First-principles data

formula, symmetry, functional, result
ScInTeO6, P-31c, r2SCAN, EFG Vzz (Sc) 3.19 ×10²¹ V/m²; asymmetry parameter η of the Sc EFG tensor 0.00; magnitude of CQ(Sc) 17.0 MHz; frequency of the uppermost Sc NQR line 3.64 MHz; EFG Vzz (In) 0.99 ×10²¹ V/m²; asymmetry parameter η of the In EFG tensor 0.00
NiFe3Cr2(PO4)6, P1, r²SCAN+U, EFG Vzz (Ni) -6.73 ×10²¹ V/m²; asymmetry parameter η of the Ni EFG tensor 0.36; magnitude of CQ(Ni) 26.4 MHz; frequency of the uppermost Ni NQR line 13.5 MHz
LaC2BrO6, #15, r2SCAN, EFG Vzz (Br) 143 ×10²¹ V/m²; asymmetry parameter η of the Br EFG tensor 0.01; magnitude of CQ(Br) 1064 MHz; frequency of the uppermost Br NQR line 532 MHz
scandium zirconium indium carbide (ScZr2InC), #123, r2SCAN, EFG Vzz (C) 0.62 ×10²¹ V/m²; asymmetry parameter η of the C EFG tensor 0.00
scandium iridium silicide (ScIrSi), #62, r2SCAN, EFG Vzz (Sc) -1.87 ×10²¹ V/m²; asymmetry parameter η of the Sc EFG tensor 0.05; magnitude of CQ(Sc) 9.95 MHz; frequency of the uppermost Sc NQR line 2.13 MHz; EFG Vzz (Si) 2.31 ×10²¹ V/m²; asymmetry parameter η of the Si EFG tensor 0.11
GeNb2Se6, #12, r²SCAN+rVV10, EFG Vzz (Ge) 1.93 ×10²¹ V/m²; asymmetry parameter η of the Ge EFG tensor 0.29; magnitude of CQ(Ge) 9.14 MHz; frequency of the uppermost Ge NQR line 1.51 MHz; EFG Vzz (Nb) -4.38 ×10²¹ V/m²; asymmetry parameter η of the Nb EFG tensor 0.68
C18H28CoN6O12, #2, r²SCAN+rVV10, EFG Vzz (Co) -15.6 ×10²¹ V/m²; asymmetry parameter η of the Co EFG tensor 0.38; magnitude of CQ(Co) 159 MHz; frequency of the uppermost Co NQR line 33.5 MHz
BaAu10In intermetallic, #47, r2SCAN, EFG Vzz (Ba) 7.31 ×10²¹ V/m²; asymmetry parameter η of the Ba EFG tensor 0.69; magnitude of CQ(Ba) 41.7 MHz; frequency of the uppermost Ba NQR line 22.4 MHz; EFG Vzz (In) 16.5 ×10²¹ V/m²; asymmetry parameter η of the In EFG tensor 0.56
barium indium aluminum selenide (Ba2InAlSe5), #36, r²SCAN+rVV10, EFG Vzz (In) 3.73 ×10²¹ V/m²; asymmetry parameter η of the In EFG tensor 0.20; magnitude of CQ(In) 69.7 MHz; frequency of the uppermost In NQR line 11.6 MHz; EFG Vzz (Al) -1.02 ×10²¹ V/m²; asymmetry parameter η of the Al EFG tensor 0.89
Ac2CuP2O, C2/m, r2SCAN, EFG Vzz (Cu) 11.1 ×10²¹ V/m²; asymmetry parameter η of the Cu EFG tensor 0.33; magnitude of CQ(Cu) 58.8 MHz; frequency of the uppermost Cu NQR line 29.9 MHz; EFG Vzz (O) 0.42 ×10²¹ V/m²; asymmetry parameter η of the O EFG tensor 0.97
Rb2GeCl2F4, #12, r2SCAN, EFG Vzz (F) 15.1 ×10²¹ V/m²; asymmetry parameter η of the F EFG tensor 0.08
strontium indium tin nitride (Sr2InSnN), #11, r²SCAN+rVV10, EFG Vzz (In) 28.4 ×10²¹ V/m²; asymmetry parameter η of the In EFG tensor 0.27; magnitude of CQ(In) 531 MHz; frequency of the uppermost In NQR line 88.0 MHz; EFG Vzz (Sn) -3.65 ×10²¹ V/m²; asymmetry parameter η of the Sn EFG tensor 0.48
TiCuSn intermetallic, #194, r2SCAN, EFG Vzz (Ti) -6.17 ×10²¹ V/m²; asymmetry parameter η of the Ti EFG tensor 0.02; magnitude of CQ(Ti) 36.9 MHz; frequency of the uppermost Ti NQR line 7.90 MHz; EFG Vzz (Cu) -0.60 ×10²¹ V/m²; asymmetry parameter η of the Cu EFG tensor 0.12
La2Ir4Ga3Al intermetallic, #115, r2SCAN, EFG Vzz (Al) -0.30 ×10²¹ V/m²; asymmetry parameter η of the Al EFG tensor 0.00
HfMo3Mn8 intermetallic, #156, r2SCAN, EFG Vzz (Hf) -7.40 ×10²¹ V/m²; asymmetry parameter η of the Hf EFG tensor 0.93; magnitude of CQ(Hf) 603 MHz; frequency of the uppermost Hf NQR line 117 MHz
Ta2WRh intermetallic, #123, r2SCAN, EFG Vzz (Ta) 3.65 ×10²¹ V/m²; asymmetry parameter η of the Ta EFG tensor 0.00; magnitude of CQ(Ta) 280 MHz; frequency of the uppermost Ta NQR line 60.0 MHz; EFG Vzz (W) 12.6 ×10²¹ V/m²; asymmetry parameter η of the W EFG tensor 0.00
Ti6Ir5Cu intermetallic, #71, r2SCAN, EFG Vzz (Cu) 4.28 ×10²¹ V/m²; asymmetry parameter η of the Cu EFG tensor 0.06; magnitude of CQ(Cu) 22.8 MHz; frequency of the uppermost Cu NQR line 11.4 MHz
Mg4NiSn intermetallic, #71, r2SCAN, EFG Vzz (Ni) 1.92 ×10²¹ V/m²; asymmetry parameter η of the Ni EFG tensor 0.92; magnitude of CQ(Ni) 7.51 MHz; frequency of the uppermost Ni NQR line 4.24 MHz; EFG Vzz (Sn) -5.35 ×10²¹ V/m²; asymmetry parameter η of the Sn EFG tensor 0.96
Sr2Mg5Zn12 intermetallic, #166, r2SCAN, EFG Vzz (Sr) -0.29 ×10²¹ V/m²; asymmetry parameter η of the Sr EFG tensor 0.00; magnitude of CQ(Sr) 2.14 MHz; frequency of the uppermost Sr NQR line 0.357 MHz
La3NSe3, #12, r²SCAN+rVV10, EFG Vzz (N) 1.46 ×10²¹ V/m²; asymmetry parameter η of the N EFG tensor 0.62; magnitude of CQ(N) 0.721 MHz; frequency of the uppermost N NQR line 0.653 MHz
strontium copper vanadium telluride (SrCuVTe3), #11, r²SCAN+rVV10, EFG Vzz (Sr) 2.88 ×10²¹ V/m²; asymmetry parameter η of the Sr EFG tensor 0.67; magnitude of CQ(Sr) 21.3 MHz; frequency of the uppermost Sr NQR line 3.41 MHz; EFG Vzz (Cu) 1.27 ×10²¹ V/m²; asymmetry parameter η of the Cu EFG tensor 0.51
cesium niobium selenide (Cs3NbSe4), #62, r²SCAN+rVV10, EFG Vzz (Nb) -1.20 ×10²¹ V/m²; asymmetry parameter η of the Nb EFG tensor 0.72; magnitude of CQ(Nb) 9.26 MHz; frequency of the uppermost Nb NQR line 1.48 MHz
lanthanum silver zinc silicide (La3Ag2Zn2Si4), #71, r2SCAN, EFG Vzz (Ag) 12.8 ×10²¹ V/m²; asymmetry parameter η of the Ag EFG tensor 0.17; EFG Vzz (Zn) -3.05 ×10²¹ V/m²; asymmetry parameter η of the Zn EFG tensor 0.19; magnitude of CQ(Zn) 9.01 MHz; frequency of the uppermost Zn NQR line 2.68 MHz
Zr2RuGa3 intermetallic, #194, r2SCAN, EFG Vzz (Zr) 2.50 ×10²¹ V/m²; asymmetry parameter η of the Zr EFG tensor 0.00; magnitude of CQ(Zr) 10.6 MHz; frequency of the uppermost Zr NQR line 3.19 MHz; EFG Vzz (Ru) 4.82 ×10²¹ V/m²; asymmetry parameter η of the Ru EFG tensor 0.00
BaCaPdAu intermetallic, #160, r2SCAN, EFG Vzz (Ba) -4.41 ×10²¹ V/m²; asymmetry parameter η of the Ba EFG tensor 0.00; magnitude of CQ(Ba) 25.2 MHz; frequency of the uppermost Ba NQR line 12.6 MHz; EFG Vzz (Ca) 4.75 ×10²¹ V/m²; asymmetry parameter η of the Ca EFG tensor 0.00
nickel iron palladium sulfide (Ni4Fe4PdS8), #216, r2SCAN, EFG Vzz (Ni) -1.48 ×10²¹ V/m²; asymmetry parameter η of the Ni EFG tensor 0.53; magnitude of CQ(Ni) 5.78 MHz; frequency of the uppermost Ni NQR line 3.02 MHz; EFG Vzz (Fe) 3.36 ×10²¹ V/m²; asymmetry parameter η of the Fe EFG tensor 0.16
BaCaMg2In2 intermetallic, #164, r2SCAN, EFG Vzz (Ba) -4.05 ×10²¹ V/m²; asymmetry parameter η of the Ba EFG tensor 0.00; magnitude of CQ(Ba) 23.1 MHz; frequency of the uppermost Ba NQR line 11.6 MHz; EFG Vzz (Ca) 0.43 ×10²¹ V/m²; asymmetry parameter η of the Ca EFG tensor 0.00
lithium erbium selenide (LiErSe2), #166, r2SCAN, EFG Vzz (Li) 0.01 ×10²¹ V/m²; asymmetry parameter η of the Li EFG tensor 0.00; magnitude of CQ(Li) 0.010 MHz; frequency of the uppermost Li NQR line 0.005 MHz; EFG Vzz (Se) -0.35 ×10²¹ V/m²; asymmetry parameter η of the Se EFG tensor 0.00
Ca2IrZn6 intermetallic, #164, r2SCAN, EFG Vzz (Ca) 1.40 ×10²¹ V/m²; asymmetry parameter η of the Ca EFG tensor 0.00; magnitude of CQ(Ca) 1.38 MHz; frequency of the uppermost Ca NQR line 0.296 MHz; EFG Vzz (Zn) -5.16 ×10²¹ V/m²; asymmetry parameter η of the Zn EFG tensor 0.20
RbAcSiS4, #11, r²SCAN+rVV10, EFG Vzz (Rb) -2.25 ×10²¹ V/m²; asymmetry parameter η of the Rb EFG tensor 0.99; magnitude of CQ(Rb) 7.26 MHz; frequency of the uppermost Rb NQR line 4.19 MHz; EFG Vzz (Ac) -17.4 ×10²¹ V/m²; asymmetry parameter η of the Ac EFG tensor 0.82
Ba2Mg4Zn3Ga intermetallic, #115, r2SCAN, EFG Vzz (Ba) -1.14 ×10²¹ V/m²; asymmetry parameter η of the Ba EFG tensor 0.55; magnitude of CQ(Ba) 6.49 MHz; frequency of the uppermost Ba NQR line 3.40 MHz; EFG Vzz (Ga) -6.11 ×10²¹ V/m²; asymmetry parameter η of the Ga EFG tensor 0.00
Sr2PdAu3Zn4 intermetallic, #115, r2SCAN, EFG Vzz (Sr) 0.40 ×10²¹ V/m²; asymmetry parameter η of the Sr EFG tensor 0.37; magnitude of CQ(Sr) 2.91 MHz; frequency of the uppermost Sr NQR line 0.480 MHz; EFG Vzz (Pd) 6.45 ×10²¹ V/m²; asymmetry parameter η of the Pd EFG tensor 0.00